Yb2Au3In5 in Cmc21 / r²SCAN / ΔE_hull 0.0 meV per atom / cohesive energy per atom 3.22 eV per atom / density of states at the Fermi energy 0.62 per eV per atom / band-structure Sommerfeld coefficient γ_band 14.5 mJ/(mol K²) / theoretical density 10.97 g cm⁻³ / DFT+SOC formation energy -0.609 eV per atom
LaPd4Zn6 in P-6m2 / r²SCAN / ΔE_hull 82 meV per atom / cohesive energy per atom 3.16 eV per atom / density of states at the Fermi energy 0.34 per eV per atom / band-structure Sommerfeld coefficient γ_band 8.8 mJ/(mol K²) / theoretical density 8.58 g cm⁻³
HfNi6Si4 in P-6m2 / r²SCAN / ΔE_hull 0.0 meV per atom / cohesive energy per atom 5.46 eV per atom / density of states at the Fermi energy 0.67 per eV per atom / band-structure Sommerfeld coefficient γ_band 17.4 mJ/(mol K²) / theoretical density 8.12 g cm⁻³ / DFT+SOC formation energy -0.642 eV per atom
CuPd2O4 in Fd-3m / r2SCAN+U / ΔE_hull 132 meV per atom / density of states at the Fermi energy 0.47 per eV per atom / band-structure Sommerfeld coefficient γ_band 7.77 mJ/(mol K²) / theoretical density 7.01 g cm⁻³
Zr2CuIn in P4/mmm / r²SCAN / ΔE_hull 86 meV per atom / cohesive energy per atom 4.68 eV per atom / density of states at the Fermi energy 0.58 per eV per atom / band-structure Sommerfeld coefficient γ_band 5.52 mJ/(mol K²) / theoretical density 7.69 g cm⁻³
Ca6MgGa in I4/mmm / r²SCAN / ΔE_hull 51 meV per atom / cohesive energy per atom 2.27 eV per atom / density of states at the Fermi energy 0.73 per eV per atom / band-structure Sommerfeld coefficient γ_band 13.76 mJ/(mol K²) / theoretical density 1.99 g cm⁻³
Sc2TiZnN in P4/mmm / r²SCAN / ΔE_hull 40 meV per atom / cohesive energy per atom 4.83 eV per atom / density of states at the Fermi energy 0.43 per eV per atom / band-structure Sommerfeld coefficient γ_band 5.00 mJ/(mol K²) / theoretical density 4.60 g cm⁻³
TaCoNiRh in Pmmm / r²SCAN / ΔE_hull 12 meV per atom / cohesive energy per atom 6.06 eV per atom / density of states at the Fermi energy 0.28 per eV per atom / band-structure Sommerfeld coefficient γ_band 2.64 mJ/(mol K²) / theoretical density 12.97 g cm⁻³ / DFT+SOC formation energy -0.367 eV per atom
BaAuZn2Al in Imm2 / r²SCAN / ΔE_hull 77 meV per atom / cohesive energy per atom 2.81 eV per atom / density of states at the Fermi energy 0.53 per eV per atom / band-structure Sommerfeld coefficient γ_band 6.25 mJ/(mol K²) / theoretical density 7.27 g cm⁻³ / DFT+SOC formation energy -0.424 eV per atom
ZrPd8Al2 in Immm / r²SCAN / ΔE_hull 55 meV per atom / cohesive energy per atom 4.87 eV per atom / density of states at the Fermi energy 0.35 per eV per atom / band-structure Sommerfeld coefficient γ_band 9.0 mJ/(mol K²) / theoretical density 9.71 g cm⁻³
CuAg4Zn5 in P4/mmm / r²SCAN / ΔE_hull 22 meV per atom / cohesive energy per atom 2.32 eV per atom / density of states at the Fermi energy 0.25 per eV per atom / band-structure Sommerfeld coefficient γ_band 5.8 mJ/(mol K²) / theoretical density 9.17 g cm⁻³
VTeS in C2/m / r2SCAN+rVV10 / ΔE_hull 105 meV per atom / cohesive energy per atom 4.31 eV per atom / density of states at the Fermi energy 0.40 per eV per atom / band-structure Sommerfeld coefficient γ_band 2.85 mJ/(mol K²) / theoretical density 5.37 g cm⁻³ / DFT+SOC formation energy -0.803 eV per atom